Simulation summary

Formula	Symmetry	Theory	Bader volume averaged over Ta sites [Å³]	Bader volume averaged over Mo sites [Å³]	Bader volume averaged over Cr sites [Å³]
Ta4MoCr	#123	r2SCAN	17.0	17.5	13.7